Calculated properties

r2SCAN+rVV10 gives monoclinic KH2PO2 (C2/c, no. 15) a ΔHf of -1.47 eV/atom.

GW (G0W0 from r2SCAN) gives Pb4Zr3TiO12 (Cm) a computed band-gap energy of 4.38 eV.